Calculated properties

| formula | symmetry | theory | remark | result |
|---|---|---|---|---|
| Ba$_7$CsNb$_4$O$_{24}$Ta$_4$ | P4mm | r²SCAN | - | volume 13.8 Å³ per atom |
| Co2ZnB2 | Cmmm | r²SCAN | - | bulk modulus 170 GPa |
| InSnY$_2$ | P4/mmm | r²SCAN | - | formation energy -0.66 eV per atom |
| amorphous Sb32Te68 | - | r²SCAN+rVV10 | a learned potential made the glass | density 5.89 g/cm³ |